First-principles data

We ran DFT (r2SCAN) on CoFe2Zr3 (space group P4/mmm) and found that its nearest neighbours (Zr–Fe) is 2.75 Å and its nearest neighbours (Zr–Co) is 2.79 Å.
When L21 FeCo2Si is calculated with DFT (r2SCAN), the nearest neighbours (Co–Fe) is 2.43 Å and the nearest neighbours (Co–Si) is 2.43 Å.
We ran r2SCAN+rVV10 on TlCsGeTe3 (space group P-1) and found that its nearest neighbours (Ge–Te) is 2.54 Å, its nearest neighbours (Tl–Te) is 3.20 Å and its nearest neighbours (Cs–Te) is 3.76 Å.
We ran r2SCAN+rVV10 on Ca2As2Te (space group I4/mmm) and found that its nearest neighbours (As–As) is 2.78 Å, its nearest neighbours (Ca–As) is 3.03 Å and its nearest neighbours (Ca–Te) is 3.30 Å.
When Ga2Sr3P4 (space group C2/c) is calculated with DFT (r2SCAN), the nearest neighbours (Ga–P) is 2.38 Å and the nearest neighbours (Sr–P) is 3.00 Å.
We ran r2SCAN+rVV10 on LaFrS2 (space group P63/mmc) and found that its nearest neighbours (La–S) is 2.92 Å and its nearest neighbours (Fr–S) is 3.58 Å.
We ran r2SCAN+U+rVV10 on MnCa3Br8 (space group R-3m) and found that its nearest neighbours (Mn–Br) is 2.73 Å and its nearest neighbours (Ca–Br) is 2.86 Å.
When CoBr2·4H2O (space group P21/c) is calculated with r2SCAN+U+rVV10, the nearest neighbours (O–H) is 0.97 Å, the nearest neighbours (Co–O) is 2.06 Å and the nearest neighbours (H–Br) is 2.29 Å.
When Cr3Pd12Ga (space group P4/mmm) is calculated with DFT (r2SCAN), the nearest neighbours (Pd–Ga) is 2.73 Å, the nearest neighbours (Pd–Pd) is 2.73 Å and the nearest neighbours (Cr–Pd) is 2.75 Å.
When YLuO3 (space group C2) is calculated with DFT (r2SCAN), the nearest neighbours (Lu–O) is 2.19 Å and the nearest neighbours (Y–O) is 2.22 Å.
We ran r2SCAN+rVV10 on In3AgAs2Te2 (space group P-4m2) and found that its nearest neighbours (In–As) is 2.65 Å and its nearest neighbours (Ag–Te) is 2.75 Å.
When ScCuNaTe3 (space group P21/m) is calculated with r2SCAN+rVV10, the nearest neighbours (Cu–Te) is 2.60 Å, the nearest neighbours (Sc–Te) is 2.88 Å and the nearest neighbours (Na–Te) is 3.18 Å.